Simulation summary

According to vdW-DF2, Sn2Te2S (space group C2/m) (remark: doubtful: the cells may differ in a second way, such as a distortion that only some of them made, so their differences needn't come from the stated change) has a D(E) averaged from about 0.4 eV below to about 0.4 eV above EF of 0.587 states/eV per atom and a maximum zone-centre vibrational frequency of the computational cell of 144.1 cm-1.
According to r²SCAN, NiVAs (space group Pnma) has a D(E) averaged from about 0.4 eV below to about 0.4 eV above EF of 0.657 states/eV per atom.
At the GGA-PBEsol level, a neutral Zr vacancy (V_Zr) (next to 4 N and 2 O) in Zr5N5O2 (space group C2/m) (cell size N_atoms = 36) (remark: doubtful: the average over energy may be far from the value at the Fermi level itself, and can even change the other way) shows a D(E) averaged from about 0.4 eV below to about 0.4 eV above EF of 0.150 states/eV per atom.
At the LDA level, Zr3Hf3CN (space group P3) (superlattice with 1/1 periodicity) shows a D(E) averaged from about 0.4 eV below to about 0.4 eV above EF of 0.805 states/eV per atom.
At the r2SCAN+SOC level, Sb substituting for Pd (4-fold site) in Pd2Si (space group P31m) (1 in 18) shows a D(E) averaged from about 0.4 eV below to about 0.4 eV above EF of 0.270 states/eV per atom.
At the WC level, Ge6Si5C5 (space group Cm) (at 6 GPa) shows a D(E) averaged from about 0.4 eV below to about 0.4 eV above EF of 0.216 states/eV per atom.
At the r2SCAN+D3(BJ)-ATM+SOC level, Sn4TaS6Se4 (space group P3m1) shows a D(E) averaged from about 0.4 eV below to about 0.4 eV above EF of 0.176 states/eV per atom.
According to optB88-vdW, a Br-on-Se substitution (Br_Se) (5-fold site) in In6IrSe2S (space group P1) (sublattice concentration 1/6) (remark: doubtful: the average over energy may be far from the value at the Fermi level itself, and can even change the other way) has a D(E) averaged from about 0.4 eV below to about 0.4 eV above EF of 0.189 states/eV per atom.
According to r2SCAN+SOC, Cu10Ag4PtNi (space group Pm) (uniaxial strain ∥ [001]: +3%) has a D(E) averaged from about 0.4 eV below to about 0.4 eV above EF of 0.378 states/eV per atom.
At the r²SCAN level, a Si-on-Ga substitution (Si_Ga) (next to 7 Ga, 6 Ni and 1 Sc) in Ga7Ni5Sc (space group Imm2) (14.3% Si doping) (remark: doubtful: the average over energy may be far from the value at the Fermi level itself, and can even change the other way) shows a D(E) averaged from about 0.4 eV below to about 0.4 eV above EF of 0.433 states/eV per atom.
At the GGA-PBEsol level, In15HfPt24 (space group P-6m2) shows a D(E) averaged from about 0.4 eV below to about 0.4 eV above EF of 0.243 states/eV per atom.
According to GGA-PBEsol, a neutral Pd antisite on the Pt site (Pd_Pt) (next to 8 Fe and 4 Pt) in PdPt4Fe5 (space group C2/m) (cell size N_atoms = 30) has a D(E) averaged from about 0.4 eV below to about 0.4 eV above EF of 0.762 states/eV per atom, a near-EF spin polarization of -35.37 %, a net spin magnetization integrated over the cell of 48.39 μ_B and a maximum local spin moment of 2.936 μ_B.